DFT results

DFT-r2SCAN run on MoPt3 in Pm-3m finished: conventional cell volume = 61.99 Å³, number of atoms in the cell = 4, volume per atom = 15.50 Å³